Calculated properties

LaRh₂Pt in No. 166 / r²SCAN / R(450 nm): 57 % / R(550 nm): 60 % / R(633 nm): 63 % / R(650 nm): 64 %
NbMn₂AlC₂ in No. 194 / r²SCAN / largest site-resolved magnetic moment: 2.01 Bohr magnetons / μ_0M_s: 0.00 T / magnitude of the spin polarization at the Fermi level: 0.00 % / energy advantage of parallel spin alignment over the best alternative arrangement: -50 meV per magnetic atom